formula  symmetry  functional  effective density of valence states at 300 K [per cm³]  distance to the next valence band of its spin [eV]  distance to the valence top of the other spin [eV]
CuMgP4O12  C2/c  r²SCAN  3.4e+20  0.00  0.58
K3Ce2ScS6  C2/m  r2SCAN+rVV10  1.3e+21  0.00  2.03
Co2Ti3W(PO4)6  R3  r2SCAN+U  5.7e+20  0.17  2.47
Cu3Mo2O10  P21/c  r²SCAN  7.3e+19  0.00  0.36
MnNpTiO6  P-31c  r2SCAN+U  5.4e+20  0.00  0.78
Na2YbMoO4(PO4)  Ibca  r²SCAN  1.5e+21  0.00  0.35
Ag5PdF8  I-4  r²SCAN  3.3e+20  0.28  0.17